non-crystalline Y<sub>2</sub>O<sub>3</sub>, Si replacing O (Si<sub>O</sub>), mean of the individual site values; HSE06 (remark: this method missed its lab check; a learned potential made the glass; only 2 of 6 sites gave a value); vertical level above valence band (charge +2 to +1) 4.72 eV; vertical level below conduction band (charge +2 to +1) 0.41 eV
CsPbVS<sub>4</sub> (space group P2<sub>1</sub>/m); HSE06; computed least direct gap 2.57 eV; computed band gap with spin-orbit coupling 2.39 eV; computed least direct gap with spin-orbit coupling 2.49 eV